Calculated properties

| Compound | Space group | Functional | Volume [Å^3/atom] |
|---|---|---|---|
| Cs2InAsTe | Ima2 | r2SCAN+rVV10 | 42.5 |
| Ca4PTe2Cl | I4/mmm | r2SCAN | 29.5 |
| Ba2SnO2S2 | P21/m | SevenNet-0 (machine-learned potential) | 24.5 |
| PaNiAg4 | Cmcm | r2SCAN | 18.0 |